DFT results

triclinic Na₄TeO₅ (space group #2)
functional: MACE-MPA-0 (machine-learned potential)
unit cell volume: 259.1 Å³
number of atoms in the cell: 20
volume per atom: 12.95 Å³

CdSnF6 (space group R-3)
functional: SevenNet-l3i5 (machine-learned potential)
unit cell volume (hexagonal axes): 398.2 Å³
number of formula units Z: 3

orthorhombic Rb₂CuCl₄ (space group #64)
functional: r²SCAN+U+rVV10
unit cell volume: 775.9 Å³
number of formula units Z: 4

monoclinic Y₂MoO₅(O₂) (space group #13)
functional: r²SCAN+rVV10
unit cell volume (Z = 2): 251.2 Å³

tetragonal SrScSb (space group #139)
functional: SevenNet-l3i5 (machine-learned potential)
unit cell volume: 363.7 Å³
number of formula units Z: 4

monoclinic Zr₃Zn₂Al₄ (space group #12)
functional: r²SCAN
unit cell volume: 316.6 Å³
number of formula units Z: 2

tetragonal Ag₈Ge (space group #139)
functional: r²SCAN+rVV10
unit cell volume (Z = 2): 305.4 Å³

monoclinic MnAl₄O₈ (space group #14)
functional: HSE06
unit cell volume (Z = 4): 445.6 Å³
volume per atom: 8.570 Å³

monoclinic Sn₂Te₅ (space group #12)
functional: r²SCAN
unit cell volume: 515.6 Å³
number of atoms in the cell: 14

ZrSn2Se6 (space group R-3)
functional: r²SCAN+D3(BJ)
unit cell volume (hexagonal axes, Z = 3): 715.0 Å³

trigonal CsCaTmBr₆ (space group #149)
functional: r²SCAN+rVV10
unit cell volume: 360.8 Å³
number of atoms in the cell: 9

In3GaSb3N (space group Pm)
functional: PBEsol
unit cell volume (Z = 1): 217.3 Å³